1. ScCoB2 (Cmcm): GGA-PBEsol resistivity at 300 K of a square wire 8 nm wide 20.0 μΩ cm